Computed values

- Ge4Ir2Th3 [C2/m], 193Ir Mössbauer effect: r2SCAN meta-GGA isomer shift at Ir nuclei with respect to a metallic Ir absorber 0.71 mm/s
- IrMg3Ru2Sn3 [P-62m], 193Ir Mössbauer effect: r2SCAN meta-GGA isomer shift at Ir nuclei with respect to a metallic Ir absorber 0.22 mm/s
- FeIrRhW [I-4m2], 193Ir Mössbauer effect: r2SCAN meta-GGA isomer shift at Ir nuclei with respect to a metallic Ir absorber 1.05 mm/s
- CaHfIr2Sc [I-4m2], 193Ir Mössbauer effect: r2SCAN meta-GGA isomer shift at Ir nuclei with respect to a metallic Ir absorber 2.70 mm/s
- B2Ir2Sm [Fddd], 193Ir Mössbauer effect: r2SCAN meta-GGA isomer shift at Ir nuclei with respect to a metallic Ir absorber 0.99 mm/s
- F8H2IrK2 [P2_1/c], 193Ir Mössbauer effect: r2SCAN meta-GGA isomer shift at Ir nuclei with respect to a metallic Ir absorber -1.68 mm/s
- Cl5Cs2IrO [Cmcm], 193Ir Mössbauer effect: r2SCAN+rVV10 isomer shift at Ir nuclei with respect to a metallic Ir absorber -0.46 mm/s
- Ba6IrS2Br3 [C2/m], 193Ir Mössbauer spectrum: r2SCAN+rVV10 isomer shift at Ir nuclei with respect to a metallic Ir absorber 3.05 mm/s
- CoIrMn4Si2 [P-4m2], 193Ir Mössbauer effect: r2SCAN meta-GGA isomer shift at Ir nuclei with respect to a metallic Ir absorber 0.15 mm/s